DFT results

[r²SCAN+U] CoTi(PO4)2 (P-1, no. 2): electron density of states mass = 14 m_e, effective density of conduction states at 300 K = 1.3e+21 per cm³, distance to the next conduction band of its spin = 0.00 eV, hole density of states mass = 20 m_e, effective density of valence states at 300 K = 2.3e+21 per cm³, distance to the next valence band of its spin = 0.00 eV
[r2SCAN meta-GGA] MgPtNbO6 (P42nm, no. 102): mean Bader charge (Mg) = 1.77 e, mean Bader charge (Pt) = 1.90 e, mean Bader charge (Nb) = 2.88 e, mean Bader charge (O) = -1.09 e
[r2SCAN meta-GGA] Sr3Rh7Ga2 (R-3m, no. 166): absorption of a small sphere in water (400 to 700 nm) = 19 μm²/μm³, absorption of a small sphere in water (700 to 1350 nm) = 3.7 μm²/μm³
[r2SCAN meta-GGA] Zn0.25Mg0.75Al2O4 (Fd-3m), random alloy: mixing energy = -0.6 meV/atom, interaction parameter = -0.021 eV per shared site, density = 3.84 g/cm³, volume above Vegard's law = 0.0 %
[r2SCAN meta-GGA] LaPt3Al2 (P6/mmm, no. 191), (0001)-oriented surface, terminated by LaAl2 over 3 Pt: work function = 3.8 eV
[r2SCAN meta-GGA] CaN2 (C2/c): field gradient Vzz (Ca) = 2.15 ×10²¹ V/m², field gradient's asymmetry (Ca) = 0.33, quadrupole coupling size (Ca) = 2.12 MHz, highest NQR line (Ca) = 0.449 MHz, field gradient Vzz (N) = 0.89 ×10²¹ V/m², field gradient's asymmetry (N) = 0.26
[r2SCAN meta-GGA] YSc2S (R3m): electrons per atom (filled shells, Y 4d) = 2.2, band centre from the Fermi level (filled shells, Y 4d) = -1.15 eV, electrons per atom (filled shells, Sc 3d) = 1.9, band centre from the Fermi level (filled shells, Sc 3d) = -2.07 eV, electrons per atom (filled shells, S 3p) = 4.7, band centre from the Fermi level (filled shells, S 3p) = -5.53 eV
[r²SCAN+rVV10] K4U3PuS8 (R-3m, no. 166): formation energy = -1.8 eV/atom